compound, symmetry, method, result
orthorhombic C16H14O2, P21212, r²SCAN+rVV10, electron density of states mass 3.5 m_e; effective density of conduction states at 300 K 1.6e+20 per cm³; distance to the next conduction band 0.00 eV; hole mass 6.9 m_e; hole density of states mass 5.3 m_e; effective density of valence states at 300 K 3.1e+20 per cm³
monoclinic TlCrBr4, C2/c, r²SCAN+U+rVV10, electron density of states mass 3.1 m_e; effective density of conduction states at 300 K 1.4e+20 per cm³; distance to the next conduction band of its spin 0.04 eV; distance to the conduction bottom of the other spin 1.44 eV; hole mass 1.2 m_e; hole density of states mass 3.1 m_e
tetragonal RuBi4Cl2, I4/m, r²SCAN+rVV10, electron density of states mass 2.0 m_e; effective density of conduction states at 300 K 6.8e+19 per cm³; distance to the next conduction band 0.30 eV; hole mass 3.1 m_e; hole density of states mass 6.9 m_e; effective density of valence states at 300 K 4.5e+20 per cm³
Rb2MnO3, Cmcm, r²SCAN+U, electron density of states mass 6.8 m_e; effective density of conduction states at 300 K 4.5e+20 per cm³; distance to the next conduction band of its spin 1.25 eV; hole mass 2.8 m_e; hole density of states mass 8.1 m_e; effective density of valence states at 300 K 5.8e+20 per cm³